Hf₂NbTe₆ (space group C2/m, No. 12) / rev-vdW-DF2 / density of states within about 0.2 eV of the Fermi level: 0.514 states/eV per atom
Mg₂Al₂S₅ (space group P3̄m1, No. 164), Si_Al, in the growth that favours it most / r2SCAN+rVV10 with HSE06 band edges / formation energy with Fermi level in mid gap: 1.24 eV
InMo₄S₈ (space group F4̄3m, No. 216) / r2SCAN and PBEsol+U / strongest infrared line: 277 cm-1 / strongest infrared line's intensity: 790 km/mol / total infrared intensity: 1038 km/mol / highest polar longitudinal frequency: 457 cm-1
In₂GaF₅ (space group C2/c, No. 15), Zn_Ga / r2SCAN+rVV10 with HSE06 band edges (remark: further charges may be stable) / zero phonon line (electron capture at charge 0): 1.87 eV / relaxation energy (electron capture at charge 0): 1.14 eV / mean phonon energy (electron capture at charge 0): 32 meV / lower bound on the Huang Rhys factor (electron capture at charge 0): 35.1 / classical barrier to nonradiative capture (electron capture at charge 0): 0.12 eV / emission peak if radiative (electron capture at charge 0): 0.74 eV